Computed values

| Crystal | Symmetry | Case | Functional | Remark | Volume [Å³ per atom] |
|---|---|---|---|---|---|
| ZrO1.25S0.75 | P21/c | random alloy | r2SCAN | The cell didn't keep the structure that is given, since its atoms moved up to 1.4 Å from their sites, so its values are those of a distorted form | 15.8 |